Computed values

According to BEEF-vdW, orthorhombic Ag2ZnGa (space group Cmmm) has a bulk modulus B of 62 GPa. According to r2SCAN+rVV10, 1L-HfNI/1L-BiClTe has an interlayer binding energy per unit area of 12.9 meV Å⁻², a van der Waals gap of 3.80 Å and an interface dipole Δ of -0.0695 eV. At the r2SCAN with HSE06 band edges level, V_Zn in chalcopyrite-type ZnGeP2 (remark: further charges may be stable) shows a ZPL (e⁻ capture at q = +1) of 1.36 eV, a relaxation energy E_rel (electron capture, initial charge +1) of 0.23 eV, an average phonon energy for electron capture in charge state +1 of 27 meV, a lower bound to the Huang-Rhys S factor for electron capture at a centre in charge state +1 of 8.5, a classical energy barrier to non-radiative electron capture by the defect in charge state +1 of 1.39 eV and a free-to-bound emission peak (radiative electron capture, initial q = +1) of 1.13 eV. At the HSE06 + spin-orbit coupling level, monoclinic Cd2P3Cl (space group C2/c) shows an intrinsic σ/τ along the most conductive axis at 900 K of 5.8e-05 ×10¹⁸ per Ω m s, an electrical conductivity divided by relaxation time (undoped, second-best conducting axis, 900 K) of 4.8e-05 ×10¹⁸ per Ω m s and an undoped σ/τ along the least conducting axis at 900 K of 3.3e-05 ×10¹⁸ per Ω m s. At the r2SCAN+rVV10 level, C12H14O16Zn3 (space group P-1) shows an energy above the hull (EAH) of 123 meV per atom, an atomisation energy per atom of 4.82 eV/atom and a ρ of 2.45 g/cm³. At the r²SCAN level, orthorhombic Al6AsSb5 (space group Pmm2) shows a formation energy from the elements of -0.3 eV/atom. According to r2SCAN+rVV10 and PBEsol+U, AgCrP2S6 (space group P2/c) has a static dielectric constant ε0 of 12. According to GGA-PBEsol, orthorhombic RbCa2TaO5 (space group Immm) (remark: without LO-TO splitting) has a maximum zone-center phonon frequency (no LO-TO splitting) of 725 1/cm. At the r2SCAN + spin-orbit coupling level, tetragonal InSn2I5 (space group I4/mcm) shows an electronic band gap at the r2SCAN+SOC level of 1.36 eV. According to r2SCAN+U, monoclinic MgMn2WO6 (space group P2_1/c) has a modulus of the Mn atomic spin moment with SO coupling of 4.19 μ_B. According to HSE, V_Zn in cubic CdZn3Se4 (space group P-43m) (remark: further charges may be stable) has a transition level (0/2+) above Ev of 0.42 eV, a transition level (0/2+) below Ec of 1.67 eV, a transition level (2−/0) above Ev of 0.70 eV and a transition level (2−/0) below Ec of 1.40 eV. At the r2SCAN with HSE06 band edges level, Re3B on CdS(0001) (remark: this method failed its lab check) shows an n-SBH of -0.23 eV and a p-SBH of 2.39 eV. At the PET-OMat-S (machine-learned potential) level, rhombohedral Ta3Mo4 (space group R3m) shows a Debye temperature derived from elastic moduli of 320.5 K. According to r²SCAN, MgAu6Zn8 (space group R-3) has a reflectivity at 450 nm of 63 %, a reflectivity at 550 nm of 59 %, a reflectivity at 633 nm of 59 % and a reflectivity at 650 nm of 60 %. At the r2SCAN+U+rVV10 level, triclinic Cu2FeCl6 (space group P-1) shows an energy above the hull (EAH) of 87 meV per atom and a ρ of 3.03 g/cm³. According to HSE06 + spin-orbit coupling, p-type transport in monoclinic SrAlSiN3 (space group P2_1) has a S at carrier concentration 1e+18 cm⁻³ and T = 900 K of 672 μV/K, a S at carrier concentration 1e+19 cm⁻³ and T = 900 K of 475 μV/K, a S at carrier concentration 1e+20 cm⁻³ and T = 900 K of 281 μV/K and a S at carrier concentration 1e+21 cm⁻³ and T = 900 K of 118 μV/K. According to r2SCAN with HSE06 band edges, H_i in monoclinic Ag2SeO3 (space group P2_1/c) (in equilibrium with the host's decomposition products) (remark: further charges may be stable) has a defect formation enthalpy with the Fermi energy at midgap of 1.11 eV. According to r²SCAN, tetragonal Sc2TiAlN (space group P4/mmm) has a N_3d(EF) of Sc in states/(eV·Sc atom) of 0.59, a N_3d(EF) of Ti in states/(eV·Ti atom) of 1.07, a N_3p(EF) of Al in states/(eV·Al atom) of 0.048 and a N_2p(EF) of N in states/(eV·N atom) of 0.035. According to r²SCAN, tetragonal Mg4CuAu5 (space group P4/mmm) has an elastic tensor component C11 of 118 GPa, an elastic tensor component C12 of 91.9 GPa, an elastic tensor component C13 of 93.8 GPa, an elastic tensor component C33 of 117 GPa, an elastic tensor component C44 of 58.7 GPa and an elastic tensor component C66 of 60.4 GPa. According to mBEEF, rhombohedral Sn3S2SeTe3 (space group R3) has a computed energy band gap of 0.0 eV. At the r2SCAN with HSE06 band edges level, C_N in orthorhombic La3BO3N2 (space group Pnma) (on the 4c site with fractional coordinates (0.24, 0.25, 0.3)) shows a zero-phonon line (ZPL) for hole capture at q = -1 of 1.56 eV, a relaxation energy for hole capture in charge state -1 of 0.65 eV, an average vibrational quantum for hole capture by a center of charge -1 of 60 meV, a lower bound on the Huang–Rhys factor S for hole capture in charge state -1 of 10.9, a classical barrier ΔEb for non-radiative hole capture in the -1 charge state of 0.31 eV and an Eem (radiative h⁺ capture, initial charge -1) of 0.90 eV. According to r²SCAN, monoclinic CaB2S4 (space group Cc) has an energy above the hull (EAH) of 50 meV per atom, an atomisation energy per atom of 4.76 eV/atom and a ρ of 2.37 g/cm³. According to r2SCAN+rVV10, monoclinic UBr3F (space group C2/m) has a magnetization of 0.16 T. According to r2SCAN+rVV10, amorphous ZnO–In2O3–Ga2O3 (77.3 mol% ZnO, 14.7 mol% In2O3, 8 mol% Ga2O3) (remark: a learned potential made the glass) has a mass density of 5.87 g/cm³. At the PET-OMAD-S (machine-learned potential) level, tetragonal Pb2Sn2SSe3 (space group P4mm) shows a lowest zone-centre optic mode frequency (negative when imaginary) of 18.07 1/cm. According to r²SCAN, BaAg5Cd (space group I-4m2) has a resistivity × MFP, worst axis of 20.1 ×10⁻¹⁶ Ω m². At the r²SCAN level, LiCoPd2Be14 (space group P3m1) (spin-orbit: if heavy) shows a minimum over directions of the phonon-limited resistivity ρ at 300 K (r2SCAN, with SOC correction if any) of 15.30 μΩ-cm, a resistivity anisotropy ρ_max/ρ_min (r2SCAN, with any spin-orbit correction) of 1.62, a Ziman resistivity ρe-ph at T = 77 K (r²SCAN plus SOC correction, if any) of 0.88 μΩ-cm, a relative temperature coefficient of the electron-phonon resistivity, d(ln ρ)/dT, at 300 K of 0.504 % per K, an electron transport relaxation time τtr at 300 K (Drude model, r2SCAN, incl. any SOC correction) of 17.7 fs and a plasma frequency ωp (r²SCAN, with any spin-orbit correction) of 3.96 eV. At the r2SCAN+rVV10 level, monoclinic CrReO4 (space group C2/m) shows a total magnetic moment per atom of 0.0 μ_B/atom. According to HSE, In_Cd in wurtz-stannite AgCd2GaS4 (remark: further charges may be stable) has a donor level (0/+) above Ev of 2.19 eV and a donor ionization energy (0/+) of 0.03 eV. At the GGA-PBEsol level, ScNbGe (space group P4/nmm) (remark: doubtful: the cell is unstable against strain in DFT) shows a second-order elastic constant C11 of 109.2 GPa, a second-order elastic constant C12 of 171.6 GPa, a second-order elastic constant C13 of 74.19 GPa, a second-order elastic constant C33 of 244.8 GPa and a second-order elastic constant C44 of 65.39 GPa. According to r2SCAN+rVV10 with HSE06 band edges, a film of CaF2 (111) on NaLuS2 (0001) has a VBO (CaF2 relative to NaLuS2) of -5.03 eV and a CBO (CaF2 relative to NaLuS2) of 1.21 eV. According to r²SCAN, hexagonal Sc6GaTe2 (space group P-62m) has a bulk modulus B of 74 GPa.